* HfTi4N4 (I4/m): r²SCAN γ (most stable face and termination, N-rich limit) 1.59 J m-2, Φ (lowest-energy face, lowest-energy termination, N-rich limit) 2.80 eV